* As<sub>4</sub>Fe<sub>2</sub>MoTi (Pm): HISS magnetic moment per atom 0.75 μ_B/atom
* Cu<sub>6</sub>MnTaTe<sub>8</sub> (P-4m2): r2SCAN+rVV10 magnetic moment per atom 0.00 μ_B/atom